* AsP3Si2Zn2 [No. 5]: HSE06 hybrid DFT unit cell volume 314.3 Å³, number of atoms in the cell 16